Computed values

1. SrBi2Nb2O9 (Cmc21), interstitial H: r²SCAN with HSE06 band edges (+1/0) defect level above the top of the valence band 3.39 eV, (+1/0) defect level below the bottom of the conduction band 0.25 eV
2. orthorhombic BaZnZr₂N₄ (Cmcm): r²SCAN+SOC (remark: The undoped crystal's own electrons and holes change the coefficient by 10 μV/K or more up to 10¹⁹ per cm³ at 900 K, and the second set's often at heavier doping and lower temperature too. Those values hang on the gap, and on giving electrons and holes the same relaxation time. r2SCAN usually makes a gap too narrow. HSE06 gives these bands a gap of 1.49 eV) undoped electrical conductivity over relaxation time at 600 K 0.0013 ×10¹⁸ per Ω m s, undoped electrical conductivity over relaxation time at 900 K 0.042 ×10¹⁸ per Ω m s
3. tetragonal Au₇GeBi₂ (P-4m2): r²SCAN ε2 at 0.5 eV excluding the intraband (Drude) term 162, ε2 at 0.75 eV excluding the intraband (Drude) term 107, ε2 at 1 eV excluding the intraband (Drude) term 67, ε2 at 1.25 eV excluding the intraband (Drude) term 40, ε2 at 1.5 eV excluding the intraband (Drude) term 30, ε2 at 2 eV excluding the intraband (Drude) term 20
4. alpha-Al₂O₃, Mg-Si pair (Mg(Al)–Si(Al)): r²SCAN pair binding energy for (Mg(Al)-Si(Al))⁺¹ formed from Mg(Al)⁰ + Si(Al)⁺¹ (energy cost of separating the pair) 0.20 eV, pair binding energy for (Mg(Al)-Si(Al))⁰ formed from Mg(Al)⁻¹ + Si(Al)⁺¹ (energy cost of separating the pair) 0.56 eV, pair binding energy for (Mg(Al)-Si(Al))⁻² formed from Mg(Al)⁻¹ + Si(Al)⁻¹ (energy cost of separating the pair) -0.06 eV
5. BaSn3Te4 (Cmmm): r²SCAN+rVV10 second-order elastic constant C11 75.7 GPa, second-order elastic constant C12 6.1 GPa, second-order elastic constant C13 45.8 GPa, second-order elastic constant C22 115 GPa, second-order elastic constant C23 4.6 GPa, second-order elastic constant C33 71.6 GPa
6. orthorhombic HfGaAl (Imma): r²SCAN ε2 at 3 eV excluding the intraband (Drude) term 22, ε2 at 5 eV excluding the intraband (Drude) term 13
7. tetragonal ordered Hg₀.₅Cd₀.₅S (P-4m2), mobile electrons: r²SCAN+SOC (remark: The undoped crystal's own electrons and holes change the coefficient by 10 μV/K or more up to 10¹⁸ per cm³ at 900 K, and the second set's often at heavier doping and lower temperature too. Those values hang on the gap, and on giving electrons and holes the same relaxation time. r2SCAN usually makes a gap too narrow. HSE06 gives these bands a gap of 1.22 eV) thermopower at 900 K for a doping level of 1e+18 cm⁻³ -282 μV K⁻¹, thermopower at 900 K for a doping level of 1e+19 cm⁻³ -167 μV K⁻¹, thermopower at 900 K for a doping level of 1e+20 cm⁻³ -64 μV K⁻¹
8. V2CoPt6 (Fmmm): r²SCAN Co quadrupolar coupling constant CQ (absolute value) 33.6 MHz, highest-frequency Co NQR line 7.19 MHz